| Crystal | Space group | Functional | Result |
|---|---|---|---|
| C$_{5}$Ge$_{3}$PbSi$_{4}$Sn$_{3}$ | Pm, #6 | MACE-MPA-0 (machine-learned potential) | cell volume 279.4 Å³; number of formula units Z 1 |
| CdCu$_{2}$GeTe$_{4}$ | P1, #1 | GGA-PBEsol | unit cell volume 453.5 Å³; number of atoms in the cell 16 |
| Mo$_{2}$S$_{3}$Se | P2$_{1}$/m, #11 | rev-vdW-DF2 | unit-cell volume 227.1 Å³; number of atoms in the cell 12 |
| LaSe$_{2}$Y | P4/mmm, #123 | r2SCAN+rVV10 | unit cell volume 104.0 Å³; number of formula units Z 1 |
| H$_{5}$RhSr$_{2}$ | I4mm, #107 | r2SCAN meta-GGA | volume of the conventional unit cell (Z = 2) 220.2 Å³; volume per atom 13.76 Å³ |
| α-PbO2 | Pbcn | PBEsol+D3(BJ) | cell volume (Z = 4) 160.4 Å³ |
| As$_{2}$Hg$_{3}$O$_{6}$ | P312, #149 | r2SCAN meta-GGA | conventional cell volume (11 atoms) 163.5 Å³; volume per atom 14.86 Å³ |
| AuGaMg$_{6}$ | I4/mmm, #139 | r2SCAN meta-GGA | unit cell volume (Z = 2) 319.9 Å³ |
| HgGaAsS | R3m | HSE06 hybrid DFT | cell volume (hexagonal axes, 12 atoms) 290.8 Å³; volume per atom 24.24 Å³ |
| RbHg4Bi3 | P4/mmm | GGA-PBEsol | unit cell volume (Z = 1) 256.0 Å³ |
| Pb2Be4S3Se3 | P3m1 | GGA-PBEsol | volume of the conventional unit cell 247.6 Å³; number of formula units Z 1 |
| O$_{3}$PbTi | C2/m, #12 | r2SCAN+rVV10 | conventional cell volume 273.2 Å³; number of formula units Z 4; volume per atom 13.66 Å³ |
| luzonite-type As$_{4}$GaIn$_{3}$ | P-43m, #215 | HSE06 hybrid DFT | volume of the unit cell 215.9 Å³; number of formula units Z 1; volume per atom 26.99 Å³ |
| 1T-HfSe$_{2}$ | P-3m1, #164 | PET-OMAD-S+D3(BJ) (machine-learned potential) | cell volume (Z = 1) 67.57 Å³ |
| AsNaTi | P4/nmm, #129 | GGA-PBEsol | unit cell volume 123.7 Å³; number of formula units Z 2 |
| Al$_{2}$AsP | P-4m2, #115 | GFN1-xTB (tight binding) | cell volume (4 atoms) 85.79 Å³ |